DFT results

Sc4Zr5 in R-3m (start: r²SCAN) was studied in G0W0@r2SCAN, where its hot-electron lifetime at 2 eV (G0W0) equals 3.7 fs, its mean free path for inelastic scattering of 2 eV electrons at the G0W0 level equals 0.7 nm, its G0W0 quasiparticle lifetime of holes 2 eV below the Fermi level equals 2.0 fs, its hole λ$_{inel}$ (2 eV, G₀W₀) equals 0.7 nm and its mean free path for inelastic scattering of 5 eV electrons at the G0W0 level equals 0.3 nm.

Within G0W0@r2SCAN, Ag$_{3}$Ge in Pmmn, No. 59 (start: r²SCAN) is found to have a hot-electron lifetime at 2 eV (G0W0) of 12.9 fs, a mean free path for inelastic scattering of 2 eV electrons at the G0W0 level of 10.3 nm, a G0W0 quasiparticle lifetime of holes 2 eV below the Fermi level of 11.4 fs, a hole λ$_{inel}$ (2 eV, G₀W₀) of 7.8 nm and a mean free path for inelastic scattering of 5 eV electrons at the G0W0 level of 2.5 nm.